First-principles data

r2SCAN run on orthorhombic ordered Ag2Te2.5S0.5 [Pmmn], (201)-oriented surface finished: work function = 5.2 eV
r2SCAN+rVV10 shifted to the HSE06 gap run on monoclinic HfGeBr6 [C2/m] finished: refractive index at 589 nm (along b) = 2.21, refractive index at 589 nm (at 32° from c) = 2.49, refractive index at 589 nm (at 50° from a) = 2.54
r2SCAN run on monoclinic ZnAu6Hf [C2/m] finished: formation energy = -0.3 eV/atom
r2SCAN+D3(BJ) run on trigonal ordered SnS1.2Se0.8 [P3m1], neutral vacant S site (Va_S) (site 2 of 6), vs. pure elements, 45 atoms/cell finished: formation energy = 1.8 eV
r2SCAN run on orthorhombic ZrMnRbS3 [Cmcm] finished: site moments (Mn) = 3.74 μB, site moments (Zr) = -0.25 μB
r2SCAN run on orthorhombic HfO2 [Pca2_1] finished: theoretical non-polar reference's band gap = 5.26 eV
HSE06 run on orthorhombic CuRb2Br3 [Pnma], (001)-oriented surface, Rb termination above Br, from the bulk band edges finished: surface ionization energy = 4.1 eV
r2SCAN run on trigonal VZr2CN2 [P3m1], Mn atom occupying a vanadium lattice site (Mn_V), 1/4 substitution (remark: doubtful: it includes the strain energy of another functional's geometry) finished: substitution energy = 1.1 eV